DFT results

With r2SCAN, we obtain for VSb (vanadium antimonide) in Cmcm a volume of 21.0 Å³ per atom.

With PET-MAD-S 1.6+D3(BJ) (machine-learned potential), we obtain for Li<sub>2</sub>NaSb in Fm-3m (at 2.5 GPa) a volume of 17.5 Å³ per atom.